Simulation summary

When Sn3O4 (space group P21/c) is calculated with r2SCAN+rVV10, the crystal density is 6.17 g/cm3, the E_compound − E_competing phases is 25 meV/atom and the cohesive energy is 4.76 eV/atom. We ran r2SCAN+U on Cr1 F6 Fe1 (space group R-3, No. 148) and found that its average on-site IFC (Fe) is 318 N/m, its average on-site IFC (Cr) is 437 N/m and its average on-site IFC (F) is 143 N/m. We ran r2SCAN+U on Ba2 Cu1 Mn1 O14 P4 (space group P1, No. 1) and found that its unsigned quadrupole coupling constant (QCC) of Mn is 60.3 MHz and its frequency of the uppermost Mn NQR line is 18.0 MHz. When a random mixed crystal of CdSe0.364S0.636 (space group P6_3mc, No. 186) is calculated with r2SCAN+rVV10, the formation energy is -0.76 eV/atom. We ran r2SCAN on Ba1 Na2 O7 V2 (space group R32, No. 155) and found that its hull distance is 80 meV/atom, its cohesive energy is 5.41 eV/atom and its crystal density is 2.82 g/cm3. When magnesium thiochromite (MgCr2S4) (space group Fd-3m, No. 227) is calculated with r2SCAN, the 3d-projected electron count per Cr site in the occupied bands is 4.6, the occupied Cr 3d band center relative to the valence band maximum is -1.86 eV, the 3p-projected electron count per S site in the occupied bands is 4.9 and the occupied S 3p band center relative to the valence band maximum is -2.63 eV. We ran r2SCAN + spin-orbit coupling on SrBiCuSe3 (space group P21/m) (remark: The undoped crystal's own electrons and holes change the coefficient by 10 μV/K or more up to 10¹⁸ per cm³ at 300 K, up to 10¹⁹ at 600 K and up to 10²⁰ at 900 K, and the second set's often at heavier doping and lower temperature too. Those values, of which some even have their sign reversed, hang on the gap, and on giving electrons and holes the same relaxation time. r2SCAN usually makes a gap too narrow. HSE06 gives these bands a gap of 0.93 eV) and found that its undoped conductivity-to-relaxation-time ratio in the third most conductive principal direction at room temperature is 9.6e-05 ×10¹⁸ per Ω m s, its undoped conductivity-to-relaxation-time ratio in the third most conductive principal direction at 600 K is 0.0062 ×10¹⁸ per Ω m s and its undoped conductivity-to-relaxation-time ratio in the third most conductive principal direction at 900 K is 0.044 ×10¹⁸ per Ω m s. We ran r2SCAN on Cu2 Ni1 Ta1 (space group Pmmn, No. 59) and found that its average Bader charge of Ta is 1.31 e, its average Bader charge of Ni is -0.60 e and its average Bader charge of Cu is -0.36 e. We ran r2SCAN on Co1 Si1 Ta4 (space group Cmmm, No. 65) and found that its incompressibility is 232 GPa. We ran r2SCAN on Au3 Ca2 Zn2 (space group C2/m, No. 12) and found that its ε1 at 633 nm is -14 and its ε2 at 633 nm is 14. When C8H12N4 (space group P-1, No. 2) (at 1 GPa) is calculated with HSE06+D3(BJ), the calculated band gap Eg is 4.75 eV. We ran r2SCAN on Ba4 Cu3 O6 Se1 (space group Im-3m, No. 229) and found that its interband contribution to ε2 at 3 eV is 1.0 and its interband contribution to ε2 at 5 eV is 5.2.